Task: estimate the r2SCAN meta-GGA result for the (011) surface plane of Mg-Ta-Rh compound Mg3TaRh4 (space group Pmmm) (terminated by a half-occupied layer of MgRh, with MgRh and TaRh beneath).
Answer: surface energy per unit area 1.97 J m-2

Task: estimate the r2SCAN meta-GGA result for the (11-20) surface plane of strontium bismuth oxide (Sr4BiO6) (space group R-3c) (terminated by a half-occupied layer of Sr2Bi2, with 2 O beneath).
Answer: surface energy per unit area 0.57 J m-2

Task: estimate the r2SCAN meta-GGA result for the (010) surface plane of Cu-Al compound Cu2Al (space group Cmcm).
Answer: surface energy per unit area 1.25 J m-2

Q: What does r2SCAN meta-GGA give for the (111) surface plane of strontium bismuth iridium oxide (Sr2BiIrO6) (space group P2_1/c) (O-terminated, with O beneath)?
A: The surface energy per unit area is 0.78 J m-2.

Q: What does r2SCAN meta-GGA give for the (331) surface plane of thorium boride (ThB12) (space group Fm-3m)?
A: The surface energy per unit area is 2.80 J m-2.

Task: estimate the r2SCAN meta-GGA result for the (21-1) surface plane of chromium manganese hydride (Cr2Mn3H5) (space group C2/m).
Answer: surface energy per unit area 1.45 J m-2

Q: What does r2SCAN meta-GGA give for the (211) surface plane of magnesium silver arsenide (MgAgAs) (space group Pnma)?
A: The surface energy per unit area is 0.66 J m-2.

Task: estimate the r2SCAN meta-GGA result for the (22-1) surface plane of Zr5O2N (space group C2/c).
Answer: surface energy per unit area 1.76 J m-2

Q: What does r2SCAN meta-GGA give for the (110) surface plane of SrGeO3 (space group Pm-3m)?
A: The surface energy per unit area is 1.31 J m-2.

Task: estimate the PET-OMat-S (machine-learned potential) result for the (100) surface plane of vanadium aluminum oxide (VAlO3) (space group P2_1/m) (film 19.6 angstroms in thickness) (remark: not the ground state).
Answer: surface energy per unit area 1.44 J m-2

Task: estimate the r2SCAN+U result for the (010) surface plane of Co2TeO3F2 (space group Pnma) (F-terminated, with Co beneath).
Answer: surface energy per unit area 0.80 J m-2

Q: What does r2SCAN+rVV10 give for the (211) surface plane of scheelite-type ReAgO4?
A: The surface energy per unit area is 0.52 J m-2.

Task: estimate the DFT (PBEsol) result for the (100) surface plane of Fe-Co-Pt compound Fe4CoPt3 (space group I4/mmm) (film 3.8 angstroms in thickness).
Answer: surface energy per unit area 2.53 J m-2

Task: estimate the r2SCAN meta-GGA result for the (112) surface plane of Zr-Mo compound ZrMo7 (space group P4/mmm).
Answer: surface energy per unit area 2.78 J m-2

Q: What does r2SCAN+rVV10 give for the (201) surface of Al2TeSe2 (space group Cc)?
A: The surface energy per unit area is 0.45 J m-2.

Task: estimate the r2SCAN meta-GGA result for the (11-24) surface plane of potassium zinc antimonide (KZnSb) (space group P6_3/mmc).
Answer: surface energy per unit area 0.41 J m-2

Q: What does r2SCAN meta-GGA give for the (0001) surface plane of Ta-Mo-Co compound TaMoCo6 (space group P-6m2)?
A: The surface energy per unit area is 2.62 J m-2.

Task: estimate the r2SCAN meta-GGA result for the (11-20) surface of Ir4Cu2Ga9 (space group R3).
Answer: surface energy per unit area 1.20 J m-2

Q: What does MACE-MPA-0 (machine-learned potential) give for the (11-20) surface plane of Ge2SeTe (space group R3m) (film 4.1 angstroms in thickness)?
A: The surface energy per unit area is 0.15 J m-2.

Q: What does MS-B86bl give for the (110) surface of In2Ti2O7 (space group C2/m) (5.2 Å film) (remark: doubtful: it includes the strain energy of another functional's geometry)?
A: The surface energy per unit area is 0.74 J m-2.

Q: What does r2SCAN meta-GGA give for the (211) surface plane of Mn-Os compound Mn3Os13 (space group Amm2)?
A: The surface energy per unit area is 3.12 J m-2.

Q: What does r2SCAN meta-GGA give for the (100) surface of NaSrCaGeN3 (space group C2/c)?
A: The surface energy per unit area is 0.70 J m-2.

Q: What does DFT (PBEsol) give for the (221) surface plane of Ti-Cu compound Ti3Cu (space group Pm-3n)?
A: The surface energy per unit area is 2.31 J m-2.

Q: What does r2SCAN meta-GGA give for the (10-11) surface plane of Ca3Si2O4C3N6 (space group P-31m) (remark: may be polar)?
A: The surface energy per unit area is 0.69 J m-2.